| formula | symmetry | case | method | remark | result |
|---|---|---|---|---|---|
| copper zinc tin selenide (Cu2ZnSnSe4) | I-42m | Li(Zn) | hybrid DFT (HSE06) | - | (0/−1) CTL above the VBM 0.05 eV; (0/−1) CTL below the CBM 0.56 eV |
| K2CeUN4 | P2/m | - | DFT (r2SCAN) | - | ⟨V_Bader⟩(K) 20.0 Å^3; ⟨V_Bader⟩(Ce) 17.5 Å^3; ⟨V_Bader⟩(U) 16.1 Å^3; ⟨V_Bader⟩(N) 16.5 Å^3 |
| Bi2InZnBa | C2/m | - | r²SCAN+rVV10 | - | unscreened free-carrier plasma energy ħω_p 2.96 eV; minimum unscreened ħω_p over polarizations 1.10 eV; ħω of the lowest plasmon 10.51 eV; solar absorptance at zero transmittance 47 %; VLT (10 nm film) 23 %; spectral width of the indefinite-permittivity range 0.19 eV |
| AgMg5Ba6 | Cmmm | - | DFT (r2SCAN) | - | nearest-neighbour Ba–Ag distance 3.61 angstrom; nearest-neighbour Ba–Mg distance 3.64 angstrom |
| a-Si–Y–B–O–N (28.2 at.% Si, 8.3 at.% Y, 5 at.% B, 23.4 at.% O and 35.2 at.% N) | - | - | r²SCAN+rVV10 | a learned potential made the glass | Born effective charge averaged over B atoms 2.01 e; Born effective charge averaged over N atoms -2.34 e; Born effective charge averaged over O atoms -2.03 e; Born effective charge averaged over Si atoms 3.20 e; Born effective charge averaged over Y atoms 3.71 e |
| PdPtHf4 | P4/mmm | (001) biaxial strain, ε = -1.5% | DFT (r2SCAN) | - | D(E) averaged from about 0.2 eV below to about 0.2 eV above EF 0.554 states/eV per atom; E_strained − E_unstrained 4.807 meV atom⁻¹; average in-plane normal stress (+ tensile, − compressive) -2.385 GPa |
| N2H8AtCl | F-43m | - | MS1 | - | volume per atom 12.4 Å³ per atom |
| boron nitride (BN) | F-43m | Si(B)–C(N) pair | DFT (r2SCAN) | - | (+1/0) CTL above the VBM -0.19 eV |
| Bi2IrMg6 | Immm | - | r²SCAN+rVV10 | - | perceptual lightness L* 69; color coordinate a* -5; CIE b* -14; metric chroma C*ab 15 |
| Ca6In5Bi | Cmmm | - | DFT (r2SCAN) | - | spectral width of the indefinite-permittivity range 0.00 eV; mean imaginary part of the interband dielectric function from 800 to 2500 nm 43 |
| rock-salt MgS | Fm-3m | Zn on Mg's site | r²SCAN with HSE06 band edges | - | zero-phonon transition energy for electron capture by the q = +1 defect 3.65 eV |
| CrRbSe2 | R-3m | - | DFT (PBEsol) | - | me* 0.35 m_e |